formula  symmetry  case  theory  result
molybdenum iridium silicide (Mo2IrSi3)  P4/mmm  +1% biaxial strain in the (110) plane  hybrid DFT (HSE06)  density of states within about 0.2 eV of the Fermi level 0.511 states/eV per atom; energy relative to the unstrained cell 2.364 meV/atom; mean in-plane stress, positive in tension 2.746 GPa
TaNb6Al  Pmm2  -  linear response in r2SCAN  electron-phonon coupling λ 0.68
strontium tantalum fluoride (SrTaF7)  P21/m  at 300 K  DFT (r2SCAN)  frequency below which heat is carried in 100 nm grains (50%) 60 cm-1; frequency below which heat is carried in 100 nm grains (90%) 471 cm-1
PdH6C4O4  P21/m  -  r2SCAN+rVV10  net moment 0.00 μB/atom
rubidium calcium uranium selenide (Rb2Ca2USe6)  C2/m  -  r2SCAN+rVV10  field gradient Vzz (Rb) -4.37 ×10²¹ V/m²; field gradient's asymmetry (Rb) 0.29; quadrupole coupling size (Rb) 14.1 MHz; highest NQR line (Rb) 7.15 MHz; field gradient Vzz (Ca) 0.66 ×10²¹ V/m²; field gradient's asymmetry (Ca) 0.17
C15H14O7  P21  -  r2SCAN+rVV10  energy above hull 265 meV/atom; cohesive energy 5.03 eV/atom; density 1.54 g/cm³
chromium titanium oxide (CrTi6O12)  P-1  -  r2SCAN+U  rms displacement along one axis at 298 K (Cr) 0.056 Å; rms displacement along one axis at 298 K (Ti) 0.066 Å; rms displacement along one axis at 298 K (O) 0.075 Å
GaBP2  P3m1  -  sX-LDA  calculated band gap 0.65 eV